First-principles data

r2SCAN predicts that Cu2MgMnS4 (I-42m) (at 300 K) has a cubic anharmonic force as a percentage of the harmonic force at classical thermal displacements of 25, a percentage share of four-phonon interactions in the scattering of heat-conducting phonons of 18 and a percentage contribution of tunneling to thermal conductivity of 2.

r2SCAN gives the magnesium cadmium zinc oxide Mg14CdZnO16 (P4/mmm, #123) (600 K) a cubic anharmonic force as a percentage of the harmonic force at classical thermal displacements of 17 and a percentage share of four-phonon interactions in the scattering of heat-conducting phonons of 9.

r²SCAN+U gives AgCoF5 (C2/c) (at 300 K) a cubic anharmonic force as a percentage of the harmonic force at classical thermal displacements of 22, a percentage share of four-phonon interactions in the scattering of heat-conducting phonons of 25 and a percentage contribution of tunneling to thermal conductivity of 28.

r²SCAN+U predicts that Sr3Cr2Ge3O12 garnet (600 K) has a cubic anharmonic force as a percentage of the harmonic force at classical thermal displacements of 22, a percentage share of four-phonon interactions in the scattering of heat-conducting phonons of 6 and a percentage contribution of tunneling to thermal conductivity of 23.

r²SCAN+rVV10 predicts that the barium selenide BaSe3 (Pc, #7) (300 K) has a cubic anharmonic force as a percentage of the harmonic force at classical thermal displacements of 24, a percentage share of four-phonon interactions in the scattering of heat-conducting phonons of 15 and a percentage contribution of tunneling to thermal conductivity of 25.

r2SCAN gives SrBON (P21/c, #14) (600 K) a cubic anharmonic force as a percentage of the harmonic force at classical thermal displacements of 18, a percentage share of four-phonon interactions in the scattering of heat-conducting phonons of 11 and a percentage contribution of tunneling to thermal conductivity of 33.

r2SCAN predicts that the aluminum titanium nitride AlTiN2 (P4/mmm, #123) (600 K) has a cubic anharmonic force as a percentage of the harmonic force at classical thermal displacements of 17, a percentage share of four-phonon interactions in the scattering of heat-conducting phonons of 12 and a percentage contribution of tunneling to thermal conductivity of 4.

r2SCAN predicts that the scandium selenide Sc2Se3 (Immm, #71) (300 K) has a cubic anharmonic force as a percentage of the harmonic force at classical thermal displacements of 18, a percentage share of four-phonon interactions in the scattering of heat-conducting phonons of 9 and a percentage contribution of tunneling to thermal conductivity of 2.

r2SCAN gives Ba2Fe2OSe2F2 (I4/mmm, #139) (300 K) a cubic anharmonic force as a percentage of the harmonic force at classical thermal displacements of 21, a percentage share of four-phonon interactions in the scattering of heat-conducting phonons of 15 and a percentage contribution of tunneling to thermal conductivity of 7.

r2SCAN predicts that alpha2-Ti3Al (600 K) has a cubic anharmonic force as a percentage of the harmonic force at classical thermal displacements of 17, a percentage share of four-phonon interactions in the scattering of heat-conducting phonons of 8 and a percentage contribution of tunneling to thermal conductivity of 4.

r2SCAN predicts that olivine-type CaMgGeO4 (300 K) has a cubic anharmonic force as a percentage of the harmonic force at classical thermal displacements of 16, a percentage share of four-phonon interactions in the scattering of heat-conducting phonons of 3 and a percentage contribution of tunneling to thermal conductivity of 5.

r2SCAN predicts that the magnesium zinc nitride Mg2ZnN2 (C2/m, #12) (300 K) has a cubic anharmonic force as a percentage of the harmonic force at classical thermal displacements of 17, a percentage share of four-phonon interactions in the scattering of heat-conducting phonons of 9 and a percentage contribution of tunneling to thermal conductivity of 4.